Simulation summary

r2SCAN gives Zr on Hf's site in amorphous Hf2Si2O5N2 (mean over sites, Fermi level at the valence band's top, against ω-Zr and hcp Hf) (remark: the same calculation in HSE06 failed its lab check in oxides; a learned potential made the glass) a formation energy (charge +1) of 0.02 eV, a formation energy (charge 0) of 0.15 eV and a formation energy (charge -1) of 3.30 eV.